Calculated properties

crystal	space group	case	functional	remark	result	lab value
Ba2Mg2As2O	#194	at 600 K	r2SCAN+rVV10	-	size of cubic forces relative to harmonic forces in per cent for classical thermal motion 25; percentage contribution of four-phonon processes to the scattering of heat-carrying phonons 15; coherences' conductivity κ_C as a percentage of total lattice thermal conductivity 6	-
ordered BiSeCl0.5I0.5	#156	-	LDA	-	computed max. energy gap near E_F 0.929 eV; computed HOMO-LUMO energy gap ΔE_HL 0.929 eV	-
Ba2CaSn2	#12	-	r²SCAN	-	real relative permittivity (n² − k²) at 633 nm 11; imaginary permittivity ε″ at 633 nm 17	-
C8H4N8	#4	-	r2SCAN+rVV10	-	K/G 2.20; compressional wave velocity 3.66 km s⁻¹; shear-wave speed c_s 1.95 km s⁻¹; Debye velocity 2.18 km s⁻¹; T_Debye 294 K; lower limit of lattice thermal conductivity 0.87 W/m·K	-
KBa2AgBr6	#146	-	GGA-PBEsol	-	volume 37 Å^3/atom	-
NaSmSe2	#166	-	r2SCAN+rVV10 and r2SCAN	-	wavenumber of the most intense infrared band 144 cm-1; intensity of the strongest infrared line 552 km/mol; total infrared absorption intensity 959 km/mol; highest polar longitudinal optical phonon frequency 219 cm-1	-
Cs2RbTbCl6	#14	-	HSE06	4f levels left out	computed band gap 6.8 eV	-
Rb4YAc3O8	#166	-	r²SCAN	-	ΔE_hull 28 meV atom⁻¹; cohesive energy 5.30 eV atom⁻¹; density 6.34 g cm⁻³; ΔE_f with SOC -2.771 eV atom⁻¹	-
Y3AuO	#63	-	r²SCAN	-	density of states at the Fermi level with spin-orbit coupling 0.74 per eV per atom	-
Eu3Fe5O12	#230	-	GGA-PBE	-	bulk elastic modulus 127 GPa	bulk modulus 155 GPa (garnet, single crystal, 298 K, from single-crystal stiffnesses)
CdBe2Se3	#43	-	r²SCAN	-	net spin moment 0.0 μB per atom	-
SrLaPd2In4	#38	-	r²SCAN	-	average interband dielectric loss factor ε″ over the 800–2500 nm band 33	-
CaF2(111) deposited on WN(0001)	-	-	r2SCAN+rVV10	an idealized interface; this method failed its lab check	clamped-ion inverse interface capacitance 0.3 m²/F; frozen-ion interfacial contribution to the equivalent oxide thickness 0.1 Å	-
K2TlCeBr6	#14	-	r2SCAN+U	-	number of 4f electrons per cerium atom in filled states 1.2; centroid of the occupied Ce 4f PDOS (E_VBM = 0) -0.14 eV; number of 4p electrons per bromine atom in filled states 5.5; centroid of the occupied Br 4p PDOS (E_VBM = 0) -2.27 eV	-
MgMnSi2O6	#15	(001) facet, outermost layer O, subsurface O and SiO, from the bulk band edges	HSE06	-	surface EA 1.8 eV	-
Hf3Al2	-	(100) film, about 11 Å thick, with Sn for the outermost Al	BEEF-vdW	-	density of states N(E) averaged over approximately E_F ± 0.2 eV 0.977 states/eV per atom	-
Mg3RhAu2Ga3	#189	-	r²SCAN	-	electric field gradient V_zz at Ga -4.43 ×10²¹ V/m²; η of the EFG at Ga 0.04; magnitude of the Ga quadrupole coupling constant 18.3 MHz; Ga NQR frequency ν_NQR (highest line) 9.15 MHz	-
Y11Fe4Ga9	#65	-	r²SCAN	-	electric field gradient V_zz at Fe 2.28 ×10²¹ V/m²; η of the EFG at Fe 0.34	-
Ba2AgP	#166	-	r2SCAN+rVV10	-	formation energy from the elements -0.8 eV atom⁻¹	-
NbV2W9	#71	+3.6% shear strain between [010] and [001]	r²SCAN	-	mean nearest-neighbour (NN) spacing 2.661 Å; minimum distance from W to its nearest neighbors 2.643 Å; longest W–X distance (X = first-shell neighbor) 3.209 Å	-
NaUGeO5	#15	-	r2SCAN+U	-	⟨V_Bader⟩(Na) 9.6 Å^3; ⟨V_Bader⟩(U) 15.4 Å^3; ⟨V_Bader⟩(Ge) 8.1 Å^3; ⟨V_Bader⟩(O) 17.0 Å^3	-
YPt2Ge3	#12	-	r²SCAN	-	electric field gradient V_zz at Y 7.25 ×10²¹ V/m²; η of the EFG at Y 0.43	-
HfTa2NbC3	#160	-	SevenNet-l3i5 (machine-learned potential)	-	formation energy from the elements -0.6 eV atom⁻¹	-
Cd3GeS3Te	#38	-1.5% biaxial strain in the (001) plane	GGA-PBEsol	-	electron band mass 0.32 m_e	-
Li3ZnAl2	#141	spin-orbit: if heavy	r2SCAN with the coupling to phonons	-	linear specific heat coefficient γ_el (r2SCAN, incl. any SOC correction) 3.34 mJ/(mol K²)	-
Mg2FeRuO6	#146	at 600 K	r2SCAN+U	-	grain-interior phonon thermal conductivity parallel to a at 100 nm grain size 4.0 W/m·K; lattice thermal conductivity along the b axis within a single 100 nm grain 4.0 W/m·K; lattice thermal conductivity along the c axis within a single 100 nm grain 3.9 W/m·K	-
Sr3In4Ge2	#12	(010) facet, 4.6 Å film	WC	-	density of states N(E) averaged over approximately E_F ± 0.2 eV 0.793 states/eV per atom	-
BaMn2As2	#139	-	r2SCAN+rVV10	-	volume 23 Å^3/atom	-
MnCoPdAl	#216	-	r²SCAN	-	reflection dip wavelength λ_dip 440 nm; R_min at the reflectivity dip 38 %	-
Mg2PbSiSb4	#82	+0.8% biaxial strain in the (001) plane	r²SCAN	-	lowest optical phonon frequency at Γ (imaginary shown as negative) 43.52 cm-1	-
ZnSnF6	#148	F-site O, in the growth that favours it most	r2SCAN with HSE06 band edges	-	ΔH_f (E_F = E_VBM + E_g/2) 1.96 eV	-
HfTcPtAl	#216	-	r²SCAN	-	volume 16 Å^3/atom	-